Crystal; Space group; Case; Method; Remark; Result; experimental value
TiZr2SrBa2O9; P-3m1, No. 164; on the lattice of Ba2SrZr2PbO9; G0W0+BSE; -; "binding energy of the lowest direct exciton 0.833 eV; energy of the lowest bright exciton 3.721 eV; refractive index at 589 nm with excitons 2.251"; -
Fe3Ni18Al2B6; R-3m; (0001) surface; r2SCAN; on (0001), next to Ni; "barrier to splitting gaseous H2O in r2SCAN 0.24 eV; barrier to splitting adsorbed H2O in r2SCAN 0.88 eV; transition-state energy for splitting H2O in r2SCAN 0.24 eV; energy of H2O's fragments side by side in r2SCAN -0.55 eV"; -
Bi3MgSrLi5; R3m, No. 160; temperature: 600, bands: hse06, carriers: electrons, doping: 19; strained cells' levels (r2SCAN, without spin-orbit coupling); -; electrons' deformation potential 2.3 eV; -
In2Mg3AgLa; P-4m2, No. 115; -; r2SCAN+SOC; -; "density of states within about 0.4 eV of the Fermi level 0.438 states/eV per atom; energy of mixing from LaAgIn5 and LaAgMg5 in the P4/mmm structure -102.8 meV/atom"; -
CdCa2O3; Cmcm, No. 63; La at the Ca position; a hydrogen-like model (on r2SCAN's band mass); a hydrogen-like estimate; "defect's deepest level by HSE06, from the nearer band edge 0.07 eV; La's donor level below the conduction-band bottom, by HSE06 0.07 eV"; -
TlGeON; Pca2_1, No. 29; -; r2SCAN+rVV10; -; "energy above hull 12 meV/atom; cohesive energy 4.29 eV/atom; density 7.84 g/cm³; formation energy with spin-orbit coupling -0.732 eV/atom"; -
HgSe; Pnma, No. 62; 2D sheet, 3 layers; HISS; -; "computed smallest direct gap 1.383 eV; hole mass (harmonic mean over directions) 0.215 m_e"; bulk HgSe (F-43m): band gap 0.0 eV (zero-gap material)
SnPbF6; R-3, No. 148; -; r2SCAN; -; distance to the next valence band 1.41 eV; -